Simulation summary

film of MoSi$_2$(101) [I4/mmm] on AlN(0001)A [P6$_3$mc], fit 2; r2SCAN+rVV10; shortest distance across: 1.84 Å
P4/mbm Mo3B2(201) on F-43m CuI(110); r2SCAN+rVV10; shortest distance across: 2.08 Å; interface dipole: 0.651 eV
film of Al(100) [Fm-3m] on Ge$_3$N$_4$(10-10) [P31c]; r2SCAN+rVV10; shortest distance across: 1.82 Å; interface dipole: 0.161 eV
Cmcm ZrSi2(001) on P42/mnm TiO2(100); r2SCAN+rVV10; shortest distance across: 1.73 Å; interface dipole: -1.09 eV
film of TmTl(110) [Pm-3m] on La$_4$O$_4$Se$_3$(110) [Amm2]; r2SCAN+rVV10; shortest distance across: 2.02 Å; interface dipole: 0.03 eV
film of Au(110) [Fm-3m] on InN(11-20) [P6$_3$mc]; r2SCAN+rVV10; shortest distance across: 2.17 Å; interface dipole: 0.285 eV
film of Yb(111) [Fm-3m] on Bi$_2$Te$_2$Se(0001) [R-3m]; r2SCAN+rVV10; shortest distance across: 3.02 Å; interface dipole: -1.16 eV